{"compound": "Ca4Nb2O9", "space_group": "P-1", "method": "r2SCAN shifted to the HSE06 gap", "zero-frequency electronic refractive index": 2.03, "high-frequency dielectric constant ε∞": 4.12, "n at 589 nm": 2.08, "long-wavelength refractive-index anisotropy": 0.041, "birefringence Δn at 589 nm": 0.044, "Abbe's number": 30}
{"compound": "TlPdPuSe3", "space_group": "Cmcm", "method": "r2SCAN+rVV10", "total DOS at the Fermi energy calculated with SOC [per eV per atom]": 0.56}
{"compound": "Fe2Pt3Cu", "space_group": "P4/mmm", "method": "r2SCAN meta-GGA", "L* value": 82, "a*": 0.00, "CIE 1976 b* coordinate": 0.00, "CIE 1976 a,b chroma": 0.00}
{"compound": "C7H6ClNS", "space_group": "P-1", "method": "r2SCAN+rVV10 shifted to the HSE06 gap", "real part of the refractive index at 589 nm with the electric field 28° off the a axis": 1.64, "refractive index at 589 nm at 13° to the c axis": 2.16, "refractive index at 589 nm in a direction 29° from the b axis": 2.24}
{"compound": "C18H32CdN6O8", "space_group": "C2", "method": "r2SCAN+rVV10", "electron occupation of the 2p subshell per carbon atom": 2.6, "band center ε_2p − E_VBM of occupied C states [eV]": -4.87, "electron occupation of the 2p subshell per oxygen atom": 4.7, "band center ε_2p − E_VBM of occupied O states [eV]": -2.65}
{"compound": "SiSn", "space_group": "P-6m2", "system": "at a pressure of 1.5 GPa", "method": "rMS-RPBEl", "average volume per atom [Å3/atom]": 27}
{"compound": "MgCu2SiTe3S", "space_group": "Pc", "method": "PBEsol+D3(BJ)", "CBM effective mass [m₀]": 0.38}
{"compound": "SmCo2Ge2", "space_group": "I4/mmm", "method": "r2SCAN meta-GGA", "Ge quadrupolar coupling magnitude [MHz]": 41.6, "max. NQR freq. (Ge) [MHz]": 6.94}
{"compound": "HfTi3O8", "space_group": "P-1", "method": "r2SCAN meta-GGA", "hole mass 15° off the bc-plane normal [m₀]": 1.1, "effective mass of holes at 15° to the b-axis [m₀]": 2.4, "hole effective mass along the c axis [m₀]": 4.2}
{"compound": "TlCuZrSe3", "space_group": "Cmcm", "method": "r2SCAN+rVV10", "bulk elastic modulus [GPa]": 45}
{"compound": "fcc Ir", "space_group": "Fm-3m", "system": "uniaxial strain ε = -2.25% along [111]", "measured": "unstrained Ir (A1 (fcc), Fm-3m): resistivity = 4.93 μΩ cm (273 K)", "method": "GGA-PBEsol", "bulk resistivity at room temperature [μΩ cm]": 4}
{"compound": "Ga2GeS", "space_group": "I-42d", "method": "r2SCAN meta-GGA", "1D u_rms(Ga) at 0 K [Å]": 0.045, "1D u_rms(Ge) at 0 K [Å]": 0.042, "1D u_rms(S) at 0 K [Å]": 0.050}